Simulation summary

Task: estimate the DFT (r2SCAN) result for La3Cu6Ga5 (Immm, No. 71).
Answer: width of the hyperbolic region 0.00 eV and avg. Im ε_inter for λ from 800 to 2500 nm 43

Task: estimate the DFT (r2SCAN) result for Ca2Au2In3Ga (Cm, No. 8).
Answer: width of the hyperbolic region 0.00 eV and avg. Im ε_inter for λ from 800 to 2500 nm 32

Task: estimate the DFT (r2SCAN) result for ErAl3 (R-3m, No. 166).
Answer: width of the hyperbolic region 0.00 eV and avg. Im ε_inter for λ from 800 to 2500 nm 42

Task: estimate the DFT (r2SCAN) result for PdAgSb4 (P21/c, No. 14).
Answer: width of the hyperbolic region 0.00 eV and avg. Im ε_inter for λ from 800 to 2500 nm 45

Q: What does DFT (r2SCAN) give for MgAg3Sn2 (Cmcm)?
A: The width of the hyperbolic region is 0.00 eV and the avg. Im ε_inter for λ from 800 to 2500 nm is 65.

Task: estimate the DFT (r2SCAN) result for Ni3Sn2 (R-3m, No. 166).
Answer: width of the hyperbolic region 0.00 eV and avg. Im ε_inter for λ from 800 to 2500 nm 51

Task: estimate the DFT (r2SCAN) result for BaPt3Ga5 (Cmcm).
Answer: width of the hyperbolic region 0.00 eV and avg. Im ε_inter for λ from 800 to 2500 nm 38

Task: estimate the DFT (r2SCAN) result for RhCuGa2 (Cmme, No. 67).
Answer: width of the hyperbolic region 0.00 eV and avg. Im ε_inter for λ from 800 to 2500 nm 23

Task: estimate the DFT (r2SCAN) result for NbMo (P4/nmm).
Answer: width of the hyperbolic region 0.00 eV and avg. Im ε_inter for λ from 800 to 2500 nm 34

Task: estimate the DFT (r2SCAN) result for SrPd2Si2 (Fddd).
Answer: width of the hyperbolic region 0.00 eV and avg. Im ε_inter for λ from 800 to 2500 nm 36

Task: estimate the DFT (r2SCAN) result for In8Ga2Bi (C2/m, No. 12).
Answer: width of the hyperbolic region 0.00 eV and avg. Im ε_inter for λ from 800 to 2500 nm 99

Q: What does DFT (r2SCAN) give for SrPd4P2 (P42/mnm, No. 136)?
A: The width of the hyperbolic region is 0.00 eV and the avg. Im ε_inter for λ from 800 to 2500 nm is 40.